r²SCAN+U+rVV10 predicts that Ti4K4OBr12 (No. 12) has a mean Bader charge on potassium atoms of 0.87 e, a mean Bader charge on titanium atoms of 1.66 e, a mean Bader charge on oxygen atoms of -1.38 e and a mean Bader charge on bromine atoms of -0.73 e.

DFT-r2SCAN predicts that IrFe3P2 (No. 26) has a mean Bader charge on iron atoms of 0.44 e, a mean Bader charge on iridium atoms of -0.31 e and a mean Bader charge on phosphorus atoms of -0.50 e.

DFT-r2SCAN gives Bi5Ba5O13 (No. 5) a mean Bader charge on barium atoms of 1.58 e, a mean Bader charge on bismuth atoms of 1.84 e and a mean Bader charge on oxygen atoms of -1.31 e.

DFT-r2SCAN gives RhMg2LaSr (No. 123) a mean Bader charge on strontium atoms of 1.07 e, a mean Bader charge on lanthanum atoms of 0.91 e, a mean Bader charge on magnesium atoms of 0.82 e and a mean Bader charge on rhodium atoms of -3.62 e.

DFT-r2SCAN predicts that C40 tantalum disilicide (No. 180) has a mean Bader charge on tantalum atoms of 0.95 e and a mean Bader charge on silicon atoms of -0.48 e.

r²SCAN+rVV10 predicts that C10H11Cl2N3Pd (No. 2) has a mean Bader charge on palladium atoms of 0.66 e, a mean Bader charge on carbon atoms of 0.34 e, a mean Bader charge on nitrogen atoms of -1.31 e, a mean Bader charge on hydrogen atoms of 0.10 e and a mean Bader charge on chlorine atoms of -0.62 e.

DFT-r2SCAN gives Al10Fe2Tb (No. 63) a mean Bader charge on terbium atoms of 1.40 e, a mean Bader charge on iron atoms of -3.64 e and a mean Bader charge on aluminum atoms of 0.59 e.

DFT-r2SCAN predicts that CdRh2Sr2 (No. 71) has a mean Bader charge on strontium atoms of 1.27 e, a mean Bader charge on rhodium atoms of -1.17 e and a mean Bader charge on cadmium atoms of -0.22 e.

r²SCAN+U gives Cu2CoMn3P6O24 (No. 1) a mean Bader charge on copper atoms of 1.39 e, a mean Bader charge on cobalt atoms of 1.90 e, a mean Bader charge on manganese atoms of 2.09 e, a mean Bader charge on phosphorus atoms of 3.90 e and a mean Bader charge on oxygen atoms of -1.43 e.

r²SCAN+U gives Cs2CaMnF6 (Fm-3m) a mean Bader charge on cesium atoms of 0.91 e, a mean Bader charge on calcium atoms of 1.67 e, a mean Bader charge on manganese atoms of 1.65 e and a mean Bader charge on fluorine atoms of -0.85 e.

DFT-r2SCAN gives In9Ag2Ca3 (No. 71) a mean Bader charge on calcium atoms of 1.38 e, a mean Bader charge on silver atoms of -0.46 e and a mean Bader charge on indium atoms of -0.36 e.

DFT-r2SCAN gives Zn2Pt6Pd (No. 12) a mean Bader charge on palladium atoms of 0.04 e, a mean Bader charge on platinum atoms of -0.26 e and a mean Bader charge on zinc atoms of 0.75 e.